Calculated properties

tetragonal PuSbTe (space group P4/nmm, no. 129) was studied in DFT (r2SCAN), where its unit cell volume equals 175.1 Å³ and its number of atoms in the cell equals 6.